{"compound": "AlGaAs (Al content 43.75%)/MgS interface on GaAs(110)", "method": "HSE06 + spin-orbit coupling", "VBO (Al₀.₄₃₇₅Ga₀.₅₆₂₅As relative to MgS) [eV]": 2.566, "calculated energy gap of Al₀.₄₃₇₅Ga₀.₅₆₂₅As [eV]": 1.921, "calculated energy gap of MgS [eV]": 4.532}
{"compound": "LaScO₃/KTa₀.₇₅Sb₀.₂₅O₃ interface on KTa₀.₇₅Sb₀.₂₅O₃(001)", "method": "a dielectric-dependent hybrid + spin-orbit coupling", "VBO (LaScO₃ relative to KTa₀.₇₅Sb₀.₂₅O₃) [eV]": 0.463, "calculated energy gap of LaScO₃ [eV]": 6.21, "calculated energy gap of KTa₀.₇₅Sb₀.₂₅O₃ [eV]": 4.12}
{"compound": "SrZrO₃/KNbO₃ interface on KNbO₃(001)", "method": "a dielectric-dependent hybrid + spin-orbit coupling", "VBO (SrZrO₃ relative to KNbO₃) [eV]": -0.453, "calculated energy gap of SrZrO₃ [eV]": 5.905, "calculated energy gap of KNbO₃ [eV]": 2.889}
{"compound": "La₀.₅Y₀.₅AlO₃/Ba₀.₅Sr₀.₅TiO₃ interface on Ba₀.₅Sr₀.₅GeO₃(001)", "method": "a dielectric-dependent hybrid + spin-orbit coupling", "VBO (La₀.₅Y₀.₅AlO₃ relative to Ba₀.₅Sr₀.₅TiO₃) [eV]": -0.453, "calculated energy gap of La₀.₅Y₀.₅AlO₃ [eV]": 6.536, "calculated energy gap of Ba₀.₅Sr₀.₅TiO₃ [eV]": 3.298}
{"compound": "LaScO3/Ba0.5Sr0.5ZrO3 on PrScO3(001)", "method": "a dielectric-dependent hybrid + spin-orbit coupling", "VBO (LaScO₃ relative to Ba₀.₅Sr₀.₅ZrO₃) [eV]": 0.486, "calculated energy gap of LaScO₃ [eV]": 6.182, "calculated energy gap of Ba₀.₅Sr₀.₅ZrO₃ [eV]": 5.599}
{"compound": "β-Al₀.₅In₀.₅GaO₃/β-Al₁.₂₅In₀.₅Ga₀.₂₅O₃ interface on β-Al₀.₂₅In₀.₂₅Ga₁.₅O₃(2̄01)", "method": "a dielectric-dependent hybrid + spin-orbit coupling", "remark": "this method failed a lab check: barrier for holes", "VBO (β-Al₀.₅In₀.₅GaO₃ relative to β-Al₁.₂₅In₀.₅Ga₀.₂₅O₃) [eV]": 0.309}
{"compound": "β-(Al₀.₂₅Ga₀.₇₅)₂O₃/β-Al₀.₇₅In₀.₅Ga₀.₇₅O₃ interface on β-Ga₂O₃(2̄01)", "method": "a dielectric-dependent hybrid + spin-orbit coupling", "remark": "this method failed a lab check: barrier for holes", "VBO (β-(Al0.25Ga0.75)2O3 relative to β-Al0.75In0.5Ga0.75O3) [eV]": -0.311}
{"compound": "Zn₀.₁₂₅Mg₀.₈₇₅S₀.₈₇₅Se₀.₁₂₅/GeSn (Sn content 6.25%) interface on GaAs(110)", "method": "HSE06 + spin-orbit coupling", "VBO (Zn₀.₁₂₅Mg₀.₈₇₅S₀.₈₇₅Se₀.₁₂₅ relative to Ge₀.₉₃₇₅Sn₀.₀₆₂₅) [eV]": -3.095, "calculated energy gap of Zn₀.₁₂₅Mg₀.₈₇₅S₀.₈₇₅Se₀.₁₂₅ [eV]": 4.014, "calculated energy gap of Ge₀.₉₃₇₅Sn₀.₀₆₂₅ [eV]": 0.483}
{"compound": "β-Al0.25Ga1.75O3/β-AlGaO3 on β-Ga2O3(001)", "method": "a dielectric-dependent hybrid + spin-orbit coupling", "remark": "this method failed a lab check: barrier for holes", "VBO (β-Al₀.₂₅Ga₁.₇₅O₃ relative to β-AlGaO₃) [eV]": 0.0929}
{"compound": "Al0.75Ga0.25P0.75Sb0.25/GaAs on GaAs(001)", "method": "HSE06 + spin-orbit coupling", "VBO (Al₀.₇₅Ga₀.₂₅P₀.₇₅Sb₀.₂₅ relative to GaAs) [eV]": -0.247, "calculated energy gap of Al₀.₇₅Ga₀.₂₅P₀.₇₅Sb₀.₂₅ [eV]": 1.529, "calculated energy gap of GaAs [eV]": 1.304}
{"compound": "β-AlIn₀.₅Ga₀.₅O₃/β-Ga₂O₃ interface on β-Ga₂O₃(001)", "method": "a dielectric-dependent hybrid + spin-orbit coupling", "remark": "this method failed a lab check: barrier for holes", "VBO (β-AlIn₀.₅Ga₀.₅O₃ relative to β-Ga₂O₃) [eV]": 0.0650}
{"compound": "β-In0.25Ga1.75O3/β-Al0.75Ga1.25O3 on β-Ga2O3(010)", "method": "a dielectric-dependent hybrid + spin-orbit coupling", "remark": "this method failed a lab check: barrier for holes", "VBO (β-In₀.₂₅Ga₁.₇₅O₃ relative to β-Al₀.₇₅Ga₁.₂₅O₃) [eV]": -0.074}
{"compound": "LaGa₀.₇₅Sc₀.₂₅O₃/PbHf₀.₅Ti₀.₅O₃ interface on LaGa₀.₇₅Sc₀.₂₅O₃(001)", "method": "a dielectric-dependent hybrid + spin-orbit coupling", "VBO (LaGa₀.₇₅Sc₀.₂₅O₃ relative to PbHf₀.₅Ti₀.₅O₃) [eV]": -1.039, "calculated energy gap of LaGa₀.₇₅Sc₀.₂₅O₃ [eV]": 6.467, "calculated energy gap of PbHf₀.₅Ti₀.₅O₃ [eV]": 3.151}
{"compound": "Ge/AlAs interface on GaAs(110)", "method": "HSE06 + spin-orbit coupling", "VBO (Ge relative to AlAs) [eV]": 1.259, "calculated energy gap of Ge [eV]": 0.711, "calculated energy gap of AlAs [eV]": 1.969, "expt.": "the interface of Ge with AlAs: valence band offset = 0.95 eV (in size, amorphous Ge deposited on AlAs(110), photoemission)"}
{"compound": "KNbO₃/La₀.₅Bi₀.₅ScO₃ interface on PrScO₃(001)", "method": "a dielectric-dependent hybrid + spin-orbit coupling", "VBO (KNbO₃ relative to La₀.₅Bi₀.₅ScO₃) [eV]": -0.637, "calculated energy gap of KNbO₃ [eV]": 2.821, "calculated energy gap of La₀.₅Bi₀.₅ScO₃ [eV]": 3.840}
{"compound": "In0.3125Ga0.6875As/In0.25Al0.6875Ga0.0625As on In0.25Ga0.75As(001)", "method": "HSE06 + spin-orbit coupling", "VBO (In₀.₃₁₂₅Ga₀.₆₈₇₅As relative to In₀.₂₅Al₀.₆₈₇₅Ga₀.₀₆₂₅As) [eV]": 0.390, "calculated energy gap of In₀.₃₁₂₅Ga₀.₆₈₇₅As [eV]": 0.809}
{"compound": "β-(Al₀.₃₇₅Ga₀.₆₂₅)₂O₃/β-Al₁.₂₅In₀.₅Ga₀.₂₅O₃ interface on β-Ga₂O₃(001)", "method": "a dielectric-dependent hybrid + spin-orbit coupling", "remark": "this method failed a lab check: barrier for holes", "VBO (β-(Al0.375Ga0.625)2O3 relative to β-Al1.25In0.5Ga0.25O3) [eV]": 0.034}
{"compound": "Ge/ZnSSe (Se content 56.25%) interface on Ge(110)", "method": "HSE06 + spin-orbit coupling", "VBO (Ge relative to ZnS₀.₄₃₇₅Se₀.₅₆₂₅) [eV]": 1.702, "calculated energy gap of Ge [eV]": 0.716, "calculated energy gap of ZnS₀.₄₃₇₅Se₀.₅₆₂₅ [eV]": 2.430}
{"compound": "AlGaN (Al content 62.5%)/InGaN (In content 12.5%) interface on GaN(0001)", "method": "HSE06 + spin-orbit coupling", "remark": "this method failed a lab check: barrier for holes", "VBO (Al₀.₆₂₅Ga₀.₃₇₅N relative to In₀.₁₂₅Ga₀.₈₇₅N) [eV]": -0.500}
{"compound": "K₀.₅Na₀.₅Ta₀.₅Sb₀.₅O₃/LaAl₀.₅Y₀.₅O₃ interface on K₀.₅Na₀.₅Ta₀.₅Sb₀.₅O₃(001)", "method": "a dielectric-dependent hybrid + spin-orbit coupling", "VBO (K₀.₅Na₀.₅Ta₀.₅Sb₀.₅O₃ relative to LaAl₀.₅Y₀.₅O₃) [eV]": -0.544, "calculated energy gap of K₀.₅Na₀.₅Ta₀.₅Sb₀.₅O₃ [eV]": 5.494, "calculated energy gap of LaAl₀.₅Y₀.₅O₃ [eV]": 6.825}
{"compound": "In₀.₁₈₇₅Al₀.₇₅Ga₀.₀₆₂₅N/AlGaN (Al content 31.25%) interface on In₀.₀₆₂₅Al₀.₉₃₇₅N(0001)", "method": "HSE06 + spin-orbit coupling", "remark": "this method failed a lab check: barrier for holes", "VBO (In₀.₁₈₇₅Al₀.₇₅Ga₀.₀₆₂₅N relative to Al₀.₃₁₂₅Ga₀.₆₈₇₅N) [eV]": -0.208}
{"compound": "β-(In₀.₁₂₅Ga₀.₈₇₅)₂O₃/β-Al₀.₂₅In₀.₅Ga₁.₂₅O₃ interface on β-Ga₂O₃(010)", "method": "a dielectric-dependent hybrid + spin-orbit coupling", "remark": "this method failed a lab check: barrier for holes", "VBO (β-(In0.125Ga0.875)2O3 relative to β-Al0.25In0.5Ga1.25O3) [eV]": -0.170}
{"compound": "Sr0.5Pb0.5HfO3/La0.5Y0.5ScO3 on KNbO3(001)", "method": "a dielectric-dependent hybrid + spin-orbit coupling", "VBO (Sr₀.₅Pb₀.₅HfO₃ relative to La₀.₅Y₀.₅ScO₃) [eV]": 0.588, "calculated energy gap of Sr₀.₅Pb₀.₅HfO₃ [eV]": 3.891, "calculated energy gap of La₀.₅Y₀.₅ScO₃ [eV]": 6.314}
{"compound": "InAsP (P content 93.75%)/MgSe interface on InP(110)", "method": "HSE06 + spin-orbit coupling", "VBO (InAs₀.₀₆₂₅P₀.₉₃₇₅ relative to MgSe) [eV]": 1.435, "calculated energy gap of InAs₀.₀₆₂₅P₀.₉₃₇₅ [eV]": 1.313, "calculated energy gap of MgSe [eV]": 3.533}